Crystal & Space group & Case & Method & Result \\
\hline
NaCl-type LaSe & - & (001) biaxial strain, ε = +1% & DFT (PBEsol) & lowest ω_opt(Γ) (< 0 if imaginary) 177.7 cm^-1 \\
GaAs & - & uniaxially strained by +2.4% along [110] & PET-OMAD-S (machine-learned potential) & lowest ω_opt(Γ) (< 0 if imaginary) 248.1 cm^-1 \\
hexagonal La2O3 & P-3m1 & -1.2% biaxial strain in the (0001) plane & DFT (PBEsol) & lowest ω_opt(Γ) (< 0 if imaginary) 103.9 cm^-1; κl,avg (300 K) 4.628 W m⁻¹ K⁻¹; lattice thermal conductivity perpendicular to the c axis at 300 K 4.729 W m⁻¹ K⁻¹; κL,c(300 K) 4.425 W m⁻¹ K⁻¹; average lattice thermal conductivity of the isotopically pure crystal at 300 K 4.629 W m⁻¹ K⁻¹ \\
alpha2-Ti3Al & - & under an applied pressure of 3 GPa & DFT (PBEsol) & lowest ω_opt(Γ) (< 0 if imaginary) 143.9 cm^-1 \\